First-principles data

According to r²SCAN, Cu2MgSr (R-3m) has a formation energy relative to the convex hull of 53 meV/atom, a cohesive energy of 2.87 eV per atom, a DOS at the Fermi level of 0.47 per eV per atom, a bare Sommerfeld coefficient of 4.44 mJ/(mol K²) and a density of 4.33 g/cm³.